Calculated properties

Compound & Space group & Method & Zn–Zn nearest-neighbor distance [angstrom] & Distance between the nearest gold and zinc atoms [angstrom] & Distance between the nearest calcium and gold atoms [angstrom] \\
\hline
Zn$_{3}$AuCa & I4mm, tetragonal & DFT-r2SCAN & 2.54 & 2.55 & 3.14 \\